Computed values

Calculations on CrMnF4 [No. 2] with r²SCAN+U yield a volume of the unit cell (12 atoms) of 156.2 Å³ and a volume per atom of 13.02 Å³.
With SevenNet-l3i5 (machine-learned potential), we obtain for Sn2AgPd2 [No. 156] a volume of the unit cell (5 atoms) of 100.4 Å³ and a volume per atom of 20.09 Å³.
With mBEEF, we obtain for PtCuCa2N [No. 123] a volume of the conventional unit cell of 90.87 Å³ and a number of formula units Z of 1.
Calculations on sodium telluride [No. 225] with r²SCAN yield a volume of the unit cell (Z = 4) of 384.8 Å³.
With HSE, we obtain for InAg5 [No. 189] a unit-cell volume of 109.9 Å³ and a number of atoms in the cell of 6.
With r²SCAN, we obtain for Mg4RhPd2Au [R-3m] a unit-cell volume (hexagonal axes, 24 atoms) of 379.1 Å³.
With EAM (force field), we obtain for TiW4 [C2/m] a volume of the unit cell of 162.5 Å³, a number of atoms in the cell of 10 and a volume per atom of 16.25 Å³.
With HSE, we obtain for CoPt2Fe3Mn2 [No. 25] a unit cell volume (8 atoms) of 112.3 Å³.
With r²SCAN, we obtain for Ag2Y7NaSi6As4 [No. 8] a unit cell volume of 882.0 Å³, a number of atoms in the cell of 40 and a volume per atom of 22.05 Å³.
Calculations on NaSrP [R-3m] with r²SCAN yield a volume of the unit cell (hexagonal axes) of 538.1 Å³, a number of formula units Z of 6 and a volume per atom of 29.90 Å³.
Calculations on Ga3In3As2Sb4 [No. 156] with optB86b-vdW yield a volume of the conventional unit cell (Z = 1) of 363.6 Å³ and a volume per atom of 30.30 Å³.
With HSEsol, we obtain for CuLuSe2 [P3m1] a volume of the conventional unit cell (4 atoms) of 102.3 Å³.
Calculations on 2H-molybdenum diselenide [No. 194] with r²SCAN yield a unit cell volume (6 atoms) of 130.3 Å³.
Calculations on Sr3NF3 [No. 221] with GGA-PBEsol yield a unit cell volume (7 atoms) of 134.0 Å³.
Calculations on AsTe2 [No. 12] with PET-OMat-S (machine-learned potential) yield a volume of the conventional unit cell of 360.8 Å³, a number of formula units Z of 4 and a volume per atom of 30.06 Å³.
With LDA, we obtain for bismuth niobate [No. 88] a unit cell volume of 309.4 Å³ and a number of formula units Z of 4.
With AM05, we obtain for Cs2AgCuTe2 [P-6m2] a conventional cell volume (6 atoms) of 207.5 Å³.
With r²SCAN, we obtain for La3ScGa2 [Ibam] a unit cell volume (24 atoms) of 694.8 Å³ and a volume per atom of 28.95 Å³.
With optB88-vdW, we obtain for AlCdCuS3 [No. 8] a unit cell volume (Z = 2) of 255.8 Å³.
With r²SCAN+rVV10, we obtain for AgMgAlTe3 [C2221] a unit cell volume (24 atoms) of 750.2 Å³.
Calculations on TlAgCs2F6 [No. 225] with GGA-PBEsol yield a unit-cell volume (40 atoms) of 757.5 Å³.
Calculations on CoTaB2 [No. 63] with r²SCAN yield a cell volume of 149.6 Å³ and a number of atoms in the cell of 16.
Calculations on Ca2LiNaCl6 [No. 146] with PET-OMat-S (machine-learned potential) yield a unit-cell volume (hexagonal axes, 30 atoms) of 766.3 Å³.
With MACE-MPA-0+D3(BJ) (machine-learned potential), we obtain for titanium trisulfide [No. 11] (remark: doubtful) a unit cell volume (Z = 2) of 137.8 Å³ and a volume per atom of 17.23 Å³.